Calculated properties

Q: What does r2SCAN+rVV10 give for PtGe(001)/Ni₃S₂(101̄1)?
A: The ideal work of separation (W_sep) is 1.45 J/m², the shortest interatomic distance across the interface is 2.33 Å and the contact potential difference Φ(film) − Φ(substrate) is 0.06 eV.

Task: estimate the r2SCAN+rVV10 result for Pm-3m NdHg(111) on P63/mmc Ru(10-11), fit 2.
Answer: ideal work of separation (W_sep) 3.35 J/m², shortest interatomic distance across the interface 2.51 Å and contact potential difference Φ(film) − Φ(substrate) -2.35 eV